Simulation summary

compound  symmetry  case  theory  result
Hg1 Li2 Mg1 Sb2  P-4m2  -  PET-OMAD-S (machine-learned potential)  lowest Γ-point phonon frequency excluding acoustic modes (imaginary reported as negative) 34.99 cm-1
RbTlSe  R3m  -  HSE12s+SOC  lowest Γ-point phonon frequency excluding acoustic modes (imaginary reported as negative) 59.93 cm-1
Au1 V8  I4/mmm  (001) plane strained biaxially by -1%  PBEsol  lowest Γ-point phonon frequency excluding acoustic modes (imaginary reported as negative) 123.2 cm-1
Ag2 Ca1 Cu2  I4/mmm  -  PBEsol  lowest Γ-point phonon frequency excluding acoustic modes (imaginary reported as negative) 103.7 cm-1; ab-plane electron-phonon resistivity at 300 K 7.521 μΩ-cm; c-axis electron-phonon resistivity at 300 K 6.070 μΩ-cm; λ 0.193; mean free path of electrons at 300 K 20.73 nm